First-principles data

vanadium diboride (10-11) [P6/mmm] deposited on RbErS$_2$(10-14) [R-3m]
functional: r2SCAN+rVV10
closest atomic contact across the interface: 2.04 Å
dipole potential step across the interface: 1.82 eV

karrooite (magnesium dititanate) (space group Cmcm)
functional: DFT (r2SCAN)
orientation-averaged linear expansion coefficient α(300 K): 7.0 10⁻⁶/K
mean CLTE, 300 K to 1000 K: 8.7 10⁻⁶/K
coefficient of thermal expansion at room temperature in the full quasiharmonic approximation: 7.2 10⁻⁶/K
mean Gruneisen coefficient γ(300 K): 1.35
thermal pressure coefficient at room temperature: 3.6 MPa/K
ΔV$_{ZP}$/V$_{static}$: 0.82 % of volume
experimental value: linear thermal expansion coefficient 8.22 10⁻⁶/K (298 to 773 K)

ordered ZrGe$_{0.5}$Si$_{0.5}$ (space group P2$_1$/m)
functional: DFT (r2SCAN)
mean Bader charge on zirconium atoms: 1.33 e
mean Bader charge on germanium atoms: -1.35 e
mean Bader charge on silicon atoms: -1.30 e

Ag$_5$Mg$_7$Ba (space group Imm2)
functional: DFT (r2SCAN)
reflectivity at 450 nm: 67 %
reflectivity at 550 nm: 76 %
reflectivity at 633 nm: 83 %
reflectivity at 650 nm: 83 %

Y2Re3Si5 (space group P4/mnc)
functional: DFT (r2SCAN)
Y 4d projected DOS at the Fermi level (states/eV per Y atom): 0.35
Re 5d projected DOS at the Fermi level (states/eV per Re atom): 0.61
Si 3p projected DOS at the Fermi level (states/eV per Si atom): 0.12

SnNa$_2$GeO$_4$ (space group Pmn2$_1$)
functional: DFT (r2SCAN)
hull distance: 43 meV/atom
cohesive energy per atom: 4.35 eV atom⁻¹
theoretical density: 4.29 g/cc
ΔH$_f$ (incl. SOC): -1.766 eV atom⁻¹

Sn$_3$AuK (space group I4mm)
functional: DFT (r2SCAN)
imaginary dielectric function ε$_2$ (interband only) at 3 eV: 17
imaginary dielectric function ε$_2$ (interband only) at 5 eV: 4.5

GaSr$_2$BaO$_4$F (space group I4/mcm), missing Ba atom ($\mathrm{v_{Ba}}$)
functional: r2SCAN with HSE06 band edges
emission linewidth at room temperature for electron capture by the -1 charge state: 0.69 eV

Ag$_3$Y$_3$La$_2$ (space group Immm)
functional: DFT (r2SCAN)
n(La 5d) per atom summed over filled states: 2.5
occupied La 5d band center relative to the Fermi level: -1.03 eV
n(La 4f) per atom summed over filled states: 0.1
occupied La 4f band center relative to the Fermi level: -0.69 eV
n(Y 4d) per atom summed over filled states: 2.0
occupied Y 4d band center relative to the Fermi level: -1.67 eV

Na3PuCl8 (space group P2)
functional: r2SCAN+rVV10
m$_h$* along a: 6.3 m0

RhLiAg$_2$H$_6$ (space group Fm-3m)
functional: DFT (r2SCAN)
direction-averaged optical dielectric constant: 6.231
long-wavelength index of refraction (isotropic average): 2.496
birefringence (n$_e$ − n$_o$): 0.000

WCl3 (space group P1)
functional: r2SCAN+U+rVV10 shifted to the HSE06 gap
calculated optical absorption onset relative to E$_g$: 0.19 eV
direct absorption edge (α = 10 μm⁻¹): 2.03 eV
direct-transition absorption coefficient α(589 nm): 15 per μm
ideal PCE at 0.5 μm absorber thickness (direct transitions only): 24.9 %

KBaVF6 (space group P3m1)
functional: hybrid DFT (HSE06)
calculated bandgap energy: 3.64 eV

CoMnCrO4 (space group Imma)
functional: r2SCAN+U
average on-site plus induced spin moment μ$_s$ per Mn: 5 Bohr magnetons
average on-site plus induced spin moment μ$_s$ per Cr: 3 Bohr magnetons

InCuRhSc (space group F-43m)
functional: DFT (r2SCAN)
n(Sc 3d) per atom summed over filled states: 1.8
occupied Sc 3d band center relative to the Fermi level: -2.34 eV
n(Rh 4d) per atom summed over filled states: 8.5
occupied Rh 4d band center relative to the Fermi level: -2.37 eV
n(Cu 3d) per atom summed over filled states: 9.7
occupied Cu 3d band center relative to the Fermi level: -3.35 eV

La$_3$As$_2$Te (space group Immm)
functional: r2SCAN+rVV10
unscreened Drude ħω_p: 3.58 eV
energy of the lowest plasmon mode: 1.14 eV
spectral width of the transmission window above the plasmon: 0.57 eV
percentage of solar radiation absorbed by an opaque slab: 65 %
T$_{lum}$ (film thickness 10 nm): 49 %
spectral extent of optical hyperbolicity: 0.00 eV

SnV$_8$ (101) (space group I4/mmm), 5.8 Å film
functional: r2SCAN+SOC
electronic DOS in a window of about ±0.2 eV centered on the Fermi energy: 1.295 states/eV per atom

Zn$_3$Ir (space group P6$_3$/mmc)
functional: DFT (r2SCAN)
formation energy per atom: -0.23 eV atom⁻¹

FeNa$_3$O$_3$ (space group Cc)
functional: r2SCAN+U
bulk modulus divided by modulus of rigidity: 2.11
longitudinal sound velocity v$_L$: 5.72 km s⁻¹
shear wave velocity: 3.08 km s⁻¹
Debye-averaged speed of sound: 3.44 km s⁻¹
Debye temperature T$_D$: 429 K
theoretical minimum κ$_L$: 1.2 W/mK

SnAgSbS$_4$ (space group Imma)
functional: hybrid DFT (HSE06)
calculated smallest direct gap: 1.24 eV
calculated E$_g$ (with SOC): 0.42 eV
calculated spin-orbit-corrected direct band-gap energy: 1.24 eV

Al$_5$Co$_2$Ta (100) (space group I4/mmm), 9.7 Å film
functional: PET-OMat-S (machine-learned potential)
surface energy γ: 2.01 J m⁻²

Rb$_3$B$_6$O$_{10}$Br (space group R3m)
functional: DFT (r2SCAN)
mean Bader charge on rubidium atoms: 0.87 e
mean Bader charge on boron atoms: 2.43 e
mean Bader charge on oxygen atoms: -1.64 e
mean Bader charge on bromine atoms: -0.81 e

SrAsS3 (space group P1)
functional: r2SCAN+rVV10
bulk modulus divided by modulus of rigidity: 3.62
longitudinal sound velocity v$_L$: 3.37 km s⁻¹
shear wave velocity: 1.52 km s⁻¹
Debye-averaged speed of sound: 1.71 km s⁻¹
Debye temperature T$_D$: 169 K
theoretical minimum κ$_L$: 0.39 W/mK

RhFe$_3$Sc$_2$ (space group P6$_3$/mmc)
functional: DFT (r2SCAN)
imaginary dielectric function ε$_2$ (interband only) at 0.5 eV: 54
imaginary dielectric function ε$_2$ (interband only) at 0.75 eV: 72
imaginary dielectric function ε$_2$ (interband only) at 1 eV: 48
imaginary dielectric function ε$_2$ (interband only) at 1.25 eV: 41
imaginary dielectric function ε$_2$ (interband only) at 1.5 eV: 33
imaginary dielectric function ε$_2$ (interband only) at 2 eV: 18

La5AgZn4 (space group P4/mmm)
functional: DFT (r2SCAN)
shear modulus: 24.7 GPa
Young modulus: 63.6 GPa
Poisson ratio: 0.29
theoretical density: 6.62 g/cc
bulk modulus of elasticity: 50.4 GPa
elastic anisotropy index Aᵁ: 0.68

Ba3ThSe5S2 (space group Imm2)
functional: hybrid DFT (HSE06)
calculated bandgap energy: 2.48 eV

Y7Ni2TeSe (space group Imm2), -0.5% uniaxial strain along [001]
functional: DFT-PBEsol
atomic volume: 24.4 Å3/atom

Ti2Mn2Ru (space group R-3m)
functional: DFT (r2SCAN)
remark: doubtful
formation energy per atom: -0.22 eV atom⁻¹

NaMo$_3$O$_{16}$P$_3$ (space group P-1)
functional: r2SCAN+U
effective mass of holes at 2° to the a-axis: 2.1 m0
hole effective mass m$_h$* at 6° from [010]: 43 m0

VMgSiO$_5$ (space group P1)
functional: r2SCAN+U
effective mass of holes at 5° to the a-axis: 3.4 m0
hole effective mass m$_h$* at 20° from the b* axis: 23 m0

Fr2NaScF6 (space group Fm-3m)
functional: hybrid DFT (HSE06)
calculated smallest direct gap: 8.76 eV
calculated E$_g$ (with SOC): 8.14 eV
calculated spin-orbit-corrected direct band-gap energy: 8.14 eV

UK$_2$RbTe$_4$ (space group P2/m)
functional: r2SCAN+rVV10
U spin moment magnitude (with SOC): 1.56 Bohr magnetons